Calculated properties

Task: estimate the DFT-HSE06 result for cubic HfAuNiZn (F-43m).
Answer: volume of the conventional unit cell 253.6 Å³, number of formula units Z 4 and volume per atom 15.85 Å³

Q: What does DFT-PBEsol give for orthorhombic CdSnBiSb (I212121)?
A: The conventional cell volume is 572.2 Å³, the number of atoms in the cell is 16 and the volume per atom is 35.76 Å³.

Task: estimate the DFT-r2SCAN result for cubic MoZn3 (Pm-3m).
Answer: unit cell volume (4 atoms) 55.96 Å³

Task: estimate the DFT-r2SCAN result for Ti10Sn6B (P-31m).
Answer: unit cell volume (Z = 1) 306.0 Å³

Q: What does DFT-r2SCAN give for monoclinic Sc3Zr3TaN8 (C2/m)?
A: The unit cell volume (30 atoms) is 366.3 Å³.

Task: estimate the PET-OMAD-S (machine-learned potential) result for orthorhombic Ba4Au3Zn (Pmm2).
Answer: volume of the conventional unit cell 259.7 Å³ and number of atoms in the cell 8

Task: estimate the DFT-PBEsol result for hexagonal TiNbGaC (P-6m2).
Answer: unit cell volume 109.4 Å³ and number of formula units Z 2

Task: estimate the r²SCAN+rVV10 result for rhombohedral Cs4BaBr6 (R-3c).
Answer: volume of the unit cell (hexagonal axes, Z = 6) 2889 Å³ and volume per atom 43.78 Å³

Q: What does DFT-r2SCAN give for trigonal Au7P10I (P-31m)?
A: The unit cell volume is 375.5 Å³ and the number of formula units Z is 1.

Q: What does r²SCAN+rVV10 give for tetragonal CdIn2SnAs4 (I-42m)?
A: The volume of the conventional unit cell (16 atoms) is 448.8 Å³.

Q: What does DFT-r2SCAN give for cubic Ba2ScFeO6 (Fm-3m)?
A: The cell volume V (Z = 4) is 512.9 Å³.

Q: What does AM05 give for tetragonal BeAg2GeSe4 (I-4)?
A: The unit cell volume (16 atoms) is 361.9 Å³ and the volume per atom is 22.62 Å³.

Task: estimate the DFT-r2SCAN result for Nb4CuSi (P4/mcc).
Answer: cell volume V (12 atoms) 193.9 Å³

Task: estimate the HSE06+D3 result for tetragonal AgCuIn2Te4 (I-4).
Answer: volume of the conventional unit cell 489.6 Å³ and number of formula units Z 2

Task: estimate the PET-OMat-S (machine-learned potential) result for orthorhombic ScNiP (Pnma).
Answer: volume of the conventional unit cell (Z = 4) 168.2 Å³

Q: What does SevenNet-l3i5 (machine-learned potential) give for orthorhombic Ba3BiAs4 (Immm)?
A: The cell volume V (16 atoms) is 546.5 Å³.

Q: What does DFT-PBEsol give for tetragonal YScN2 (P4/mmm)?
A: The volume of the unit cell (4 atoms) is 51.34 Å³.

Q: What does DFT-HSE06 give for monoclinic LiHgB3O6 (P21)?
A: The volume of the conventional unit cell is 268.8 Å³ and the number of atoms in the cell is 22.

Q: What does MS2 give for tetragonal TiRu4Al3 (P4/mmm)?
A: The unit cell volume is 107.8 Å³, the number of atoms in the cell is 8 and the volume per atom is 13.47 Å³.

Task: estimate the DFT-r2SCAN result for tetragonal SmZrSb (I4/mmm).
Answer: cell volume V 315.5 Å³ and number of atoms in the cell 12

Q: What does PET-OMat-S (machine-learned potential) give for orthorhombic K2CrSe2 (Ibam) (remark: not the ground state)?
A: The cell volume V is 621.0 Å³ and the number of atoms in the cell is 20.

Task: estimate the PET-OMat-S (machine-learned potential) result for trigonal AuCuSn2 (P-31m).
Answer: unit cell volume 261.0 Å³ and number of atoms in the cell 12

Task: estimate the PET-OMAD-S (machine-learned potential) result for rhombohedral ordered ZnS0.8Se0.2 (R3m).
Answer: cell volume V (hexagonal axes) 594.9 Å³, number of atoms in the cell 30 and volume per atom 19.83 Å³

Q: What does DFT-r2SCAN give for ScZrFeSi2 (C2/m)?
A: The cell volume (20 atoms) is 326.0 Å³.